Calculated properties

compound	symmetry	functional	result
Er2MnC4	P-1	DFT (r2SCAN)	unit-cell volume (14 atoms) 179.3 Å³
Sr2AuSi2	C2/m	DFT (r2SCAN)	unit cell volume (20 atoms) 514.8 Å³
Nb2V3N5	P-6m2	SevenNet-l3i5 (machine-learned potential)	unit cell volume (Z = 1) 97.35 Å³
ThCr2Si2-type SrPd2Sb2	I4/mmm	DFT-PBE	conventional cell volume (10 atoms) 243.3 Å³
LiLaTi2O6	Cmmm	DFT (r2SCAN)	cell volume V (40 atoms) 470.0 Å³
Ca2Pr3FeAl8	R3m	DFT-PBE	unit-cell volume (hexagonal axes, Z = 3) 951.7 Å³
CsRb3S2	P-4m2	DFT-PBEsol	unit cell volume 233.8 Å³; number of atoms in the cell 6; volume per atom 38.97 Å³
Ni5GeAl	P4/mmm	PET-OMat-S (machine-learned potential)	cell volume (Z = 1) 86.26 Å³
ZrTiHf2O8	Immm	PET-OMAD-S (machine-learned potential)	cell volume V 286.2 Å³; number of formula units Z 2
HfV5	Cmmm	DFT (r2SCAN)	unit cell volume 176.8 Å³; number of atoms in the cell 12; volume per atom 14.74 Å³
BaSrTi2O6	Fm-3m	vdW-DF-cx	unit-cell volume (40 atoms) 489.6 Å³
IrCuIn2	Pmmm	DFT (r2SCAN)	unit cell volume (4 atoms) 67.09 Å³; volume per atom 16.77 Å³
Ba2O	Ibam	DFT-PBE	unit-cell volume 592.2 Å³; number of formula units Z 4
MgSc2CSn	P4/mmm	BEEF-vdW	unit-cell volume (5 atoms) 91.54 Å³
HfS2	P21/c	PET-OMat-S (machine-learned potential)	conventional cell volume 245.5 Å³; number of atoms in the cell 12
BaIrGe3	I4mm	DFT (r2SCAN)	unit cell volume 213.2 Å³; number of formula units Z 2
NaScP2S6	Fdd2	hybrid DFT (HSE06)	conventional cell volume 2077 Å³; number of formula units Z 8; volume per atom 25.96 Å³
Ga4P3As	Cm	DFT (LDA)	unit cell volume 329.7 Å³; number of formula units Z 2
Mn7S2Cl10	P2/m	r2SCAN+U+rVV10	unit-cell volume 416.7 Å³; number of atoms in the cell 19; volume per atom 21.93 Å³
Sc3LaN	Pm-3m	MACE-MPA-0 (machine-learned potential)	unit cell volume 103.9 Å³; number of formula units Z 1; volume per atom 20.77 Å³
cubic CaSiO3 perovskite	-	r2SCAN0	unit cell volume 44.70 Å³; number of formula units Z 1; volume per atom 8.940 Å³
B20 RuGe	-	PET-OMat-S (machine-learned potential)	unit cell volume 117.0 Å³; number of formula units Z 4
YInSc2Ga2N6	Cm	BEEF-vdW	cell volume 309.2 Å³; number of formula units Z 2
WB4	Immm	PET-MAD-S 1.6 (machine-learned potential)	volume of the conventional unit cell 84.54 Å³; number of atoms in the cell 10
Cs4AuIBrCl	P2/m	mBEEF	unit cell volume 412.7 Å³; number of atoms in the cell 8
Al2B4AsP5	Cm	r2SCAN+rVV10	unit cell volume (Z = 2) 353.8 Å³
Ni	-	MACE-MPA-0 (machine-learned potential)	unit cell volume (4 atoms) 43.66 Å³; volume per atom 10.92 Å³
KPd2Br5	Fdd2	r2SCAN+rVV10	unit-cell volume (64 atoms) 1877 Å³
TaVB2	Cmcm	DFT-PBEsol	volume of the unit cell (Z = 4) 159.8 Å³
BaC2	P3121	DFT (r2SCAN)	conventional cell volume (Z = 3) 209.5 Å³
Sc5HfPd6	Immm	DFT (r2SCAN)	unit-cell volume (24 atoms) 431.8 Å³
Cu3WO6	Pa-3	r2SCAN+U	volume of the unit cell 940.8 Å³; number of formula units Z 8